DFT results

compound & space group & case & theory & result \\
\hline
Ir$_4$PdIn$_5$ & P4/mmm, #123 & - & r²SCAN & electronic density of states at the Fermi level N(E$_F$) 0.30 per eV per atom \\
Te2SO7 & Pmn21 & - & r2SCAN+rVV10 & wavenumber shift per unit pressure of the highest-lying mode -3.9 cm-1/GPa; γ$_i$ of the highest-frequency mode -0.12; minimum mode Grüneisen parameter for frequencies at or above 50 cm-1 -1.1; K 37 GPa \\
alpha-tetrathiafulvalene (C6H4S4) & P21/c & at 0.5 GPa & rVV10 & direction-averaged hole mass m$_h$ (harmonic mean) 1.950 m₀ \\
BaSrFe$_2$N$_6$ & Fm-3m, #225 & - & PBEsol & formation enthalpy 0.28 eV atom⁻¹ \\
K$_2$PbVCl$_8$ & P2/m, #10 & - & r2SCAN+U+rVV10 & electron effective mass 4.70 m₀ \\
MgTaIr2 & Pmmm & - & r²SCAN & mean ε2 over 800–2500 nm (interband only, no Drude term) 17 \\
Ni$_2$Ga$_2$Al & - & thin film exposing the (11-20) face, ≈8-Å-thick layer with the outermost Al substituted by In, indices in the ordered crystal's lattice basis & PBEsol & WF 4.60 eV \\
VO(SeO3)·H2O & P-1 & - & r2SCAN+U+rVV10 & heat capacity per unit mass at constant volume and 298 K 0.694 J g⁻¹ K⁻¹ \\
LaSe(100) on an InP(110) substrate & - & - & r2SCAN+rVV10 & shortest nearest-neighbour distance across the interface 2.93 Å; interface dipole potential -2.08 eV \\
PdPt$_2$Bi$_2$ & R-3m, #166 & - & TPSS & calculated energy band gap 0.00 eV \\
HfNbB$_4$ & P6/mmm, #191 & - & r²SCAN & lightness (L*) 78; CIELAB red-green coordinate a* 5; color parameter b* 11; chroma in the CIE L*a*b* colour space 12 \\
La2Ti2O7 & P21 & - & r²SCAN & max. polar LO freq. 822 1/cm \\